Calculated properties

With r²SCAN, we obtain for ZrPd4Pt (space group Cmmm, No. 65) an interband ε2 (3 eV) of 18 and an interband ε2 (5 eV) of 7.9. Calculations on Sc4NiRu2In (space group R-3m) with r²SCAN yield an interband ε2 (0.5 eV) of 114, an interband ε2 (0.75 eV) of 61, an interband ε2 (1 eV) of 34, an interband ε2 (1.25 eV) of 17, an interband ε2 (1.5 eV) of 11 and an interband ε2 (2 eV) of 11. Calculations on LiIrB (space group Fddd, No. 70) with r²SCAN yield an interband ε2 (3 eV) of 16 and an interband ε2 (5 eV) of 7.3. With r²SCAN, we obtain for Rh4Zn5Ge (space group C2/m, No. 12) an interband ε2 (3 eV) of 11 and an interband ε2 (5 eV) of 9.1.